First-principles data

crystal; space group; theory; result
rhombohedral SrB2S4; R-3; r2SCAN+SOC; "VB spin splitting 0.00 meV; valence-band spin-splitting coefficient α 0.00 eV Å; spin splitting Δ_CB 0.00 meV; conduction-band spin-splitting coefficient α 0.00 eV Å"
monoclinic C4H10N2O; P2_1/c; r2SCAN+SOC; "VB spin splitting 0.00 meV; valence-band spin-splitting coefficient α 0.00 eV Å; spin splitting Δ_CB 0.00 meV; conduction-band spin-splitting coefficient α 0.00 eV Å"
monoclinic TaNbCo2Sn2; Pm; r2SCAN+SOC; "VB spin splitting 0.00 meV; valence-band spin-splitting coefficient α 0.09 eV Å; spin splitting Δ_CB 0.00 meV"
monoclinic CsSiHTeSe; Cm; r2SCAN+SOC; "VB spin splitting 12 meV; valence-band spin-splitting coefficient α 0.28 eV Å; spin splitting Δ_CB 12 meV"
C2H6N4S; P-1; r2SCAN+SOC; "VB spin splitting 0.00 meV; valence-band spin-splitting coefficient α 0.00 eV Å; spin splitting Δ_CB 0.00 meV; conduction-band spin-splitting coefficient α 0.00 eV Å"
monoclinic K3IBrCl; P2_1/m; r2SCAN+SOC; "VB spin splitting 0.00 meV; valence-band spin-splitting coefficient α 0.00 eV Å; spin splitting Δ_CB 0.00 meV; conduction-band spin-splitting coefficient α 0.00 eV Å"
monoclinic Cs2Tl2Se3; C2/m; r2SCAN+SOC; "VB spin splitting 0.00 meV; valence-band spin-splitting coefficient α 0.00 eV Å; spin splitting Δ_CB 0.00 meV; conduction-band spin-splitting coefficient α 0.00 eV Å"
trigonal RhSCl; P3m1; r2SCAN+SOC; "VB spin splitting 83 meV; spin splitting Δ_CB 100 meV"